Calculated properties

amorphous Ge37Si24S39 was studied in r²SCAN with HSE06's shift (remark: a learned potential made the glass), where its RI at 1550 nm equals 3.223. a-Sb–Te–S (6 at.% Sb, 69 at.% Te and 25 at.% S) was studied in r²SCAN with HSE06's shift (remark: a learned potential made the glass), where its RI at 1550 nm equals 4.373. a-In–Ge–Te–Se (11 at.% In, 44 at.% Ge, 18 at.% Te and 27 at.% Se) was studied in r²SCAN with HSE06's shift (remark: a learned potential made the glass), where its RI at 1550 nm equals 4.337. Within r²SCAN with HSE06's shift, a-Ge–Sb–Te (21 at.% Ge, 5 at.% Sb and 74 at.% Te) (remark: a learned potential made the glass) is found to have a RI at 1550 nm of 4.484.